Simulation summary

Formula, Space group, System, Theory, Remark, Result
HfMnIrRh, F-43m, -, MACE-MPA-0 (machine-learned potential), -, shear modulus (Hill average) 49.52 GPa; Young's modulus (Hill average) 137.6 GPa; elastic constant C11 226.9 GPa; elastic constant C12 197.2 GPa; elastic constant C44 104.2 GPa; Poisson's ratio (Hill average) 0.389
Rb2NbI5Cl, I4mm, -, r2SCAN+rVV10, -, hole mass (in the ab plane) 7.6 m_e
Sr2(CN2)Cl2, C2/m, -, r2SCAN meta-GGA, -, electronic permittivity 2.95; ionic permittivity 3.95; refractive index 1.72; birefringence 0.202; reflectance below the gap 0.070; electronic polarisability 14.0 Å³ per formula unit
CsAg2AuS2, C2/m, -, HSE06 hybrid DFT, -, calculated band gap 2.56 eV
K2CdTiO4, I-4, "Ti-site vanadium, 1 in every 4 substituted", PBEsol+U, -, net spin moment of the cell 1 μB; largest spin moment on one atom 0.912 μB
Se0.74As0.26 glass, -, -, r2SCAN+rVV10, a learned potential made the glass, harmonic heat capacity (100 K) 0.228 J/(g K); harmonic heat capacity (150 K) 0.268 J/(g K); harmonic heat capacity (200 K) 0.288 J/(g K); harmonic heat capacity (250 K) 0.299 J/(g K); harmonic heat capacity (300 K) 0.305 J/(g K); harmonic heat capacity (400 K) 0.311 J/(g K)
AgPd(BF4)F2, P1, -, r2SCAN meta-GGA, -, energy above hull 115 meV/atom; cohesive energy 4.08 eV/atom; density 4.50 g/cm³
Ba2MgNbO6, Fm-3m, -, r2SCAN meta-GGA, -, reflectance (450 nm) 11 %; reflectance (550 nm) 9 %; reflectance (633 nm) 7 %; reflectance (650 nm) 6 %
Ga2AlIn2As5, R3m, -, r2SCAN meta-GGA, -, mean electron mass 0.04 electron masses
Fe2ZrI8, C2/m, -, r2SCAN+U+rVV10, -, energy above hull 51 meV/atom; density 4.71 g/cm³; formation energy with spin-orbit coupling -0.650 eV/atom
Hf2TiCrN4, I-4m2, -, r2SCAN+rVV10, -, density of states within about 0.2 eV of the Fermi level 0.374 states/eV per atom; spin polarisation near the Fermi level 21.39 %; largest spin moment on one atom 2.789 μB
CaY3Sb4, P2/c, -, r2SCAN+rVV10, -, field gradient Vzz (Ca) 0.02 ×10²¹ V/m²